Formula; Space group; Case; Functional; Em (3D, own sublattice only) [eV]
yttrium scandate; #73; Y vacancy migration, ion charge: 3, path: the easiest that leads in all three directions; r2SCAN on a learned potential's paths; 4.40